Simulation summary

tetragonal ordered Mg₀.₅Zn₀.₅Se (P4̄m2), free carriers (electrons) by HSE06+SOC => thermopower at 900 K for a doping level of 1e+18 cm⁻³ -413 μV/K, thermopower at 900 K for a doping level of 1e+19 cm⁻³ -223 μV/K, thermopower at 900 K for a doping level of 1e+20 cm⁻³ -79 μV/K
monoclinic Al₂Sr₃P₄ (C2/c), positive charge carriers (holes) by r2SCAN+SOC => thermopower at 900 K for a doping level of 1e+18 cm⁻³ 597 μV/K, thermopower at 900 K for a doping level of 1e+19 cm⁻³ 399 μV/K, thermopower at 900 K for a doping level of 1e+20 cm⁻³ 212 μV/K, thermopower at 900 K for a doping level of 1e+21 cm⁻³ 76 μV/K
orthorhombic GaScSr₂O₅ (Ima2), positive charge carriers (holes) by HSE06+SOC => thermopower at 900 K for a doping level of 1e+18 cm⁻³ 741 μV/K, thermopower at 900 K for a doping level of 1e+19 cm⁻³ 542 μV/K, thermopower at 900 K for a doping level of 1e+20 cm⁻³ 345 μV/K, thermopower at 900 K for a doping level of 1e+21 cm⁻³ 153 μV/K
tetragonal thallium tetrafluoroaluminate (TlAlF₄) (I4/mcm), free carriers (electrons) by r2SCAN+SOC => thermopower at 900 K for a doping level of 1e+18 cm⁻³ -702 μV/K, thermopower at 900 K for a doping level of 1e+19 cm⁻³ -504 μV/K, thermopower at 900 K for a doping level of 1e+20 cm⁻³ -309 μV/K, thermopower at 900 K for a doping level of 1e+21 cm⁻³ -133 μV/K